CaPtAuIn2 (#129) by r²SCAN => ΔEf -0.7 eV per atom
Sc3TiN4 (#166), spin-orbit: if heavy by r2SCAN with the coupling to phonons => γ (r2SCAN, with SOC correction if any) 4.47 mJ/(mol K²)
Ho(TeO3)Cl (Pnma) by r²SCAN (remark: without LO-TO splitting) => top zone-centre optical mode 833 cm^-1
Ca5Ge2As2 (Cmce) by r2SCAN+rVV10 => largest local spin moment inside an integration sphere 0.16 μB, stabilization energy of the best altermagnetic state over the best competing magnetic state -2.4 meV per magnetic atom
B3PAsSb (#156), biaxial ε∥ = -2.25%, (0001) plane by r²SCAN => volume per atom 14 A^3/atom
Sr9Cu2Zn4O14 (#12), aluminum incorporated on the zinc sublattice (AlZn), most favourable growth environment for this defect, position 4i, (x, y, z) = (0.39, 0, 0.8) by r2SCAN with HSE06 band edges => formation energy (charge +1, Fermi level at VBM) -1.59 eV, formation energy (charge -1, Fermi level at VBM) 5.06 eV
TlSr3NiO6 (#15) by r2SCAN+U => magnetic moment on the nickel atom 1.00 μB
Ce2PuO4Te (#123) by r2SCAN+U => unsigned on-site spin magnetic moment (Ce, w/ SOC) 0.81 μB, unsigned on-site spin magnetic moment (Pu, w/ SOC) 3.77 μB, total ms (with SOC) 5.84 μB per formula unit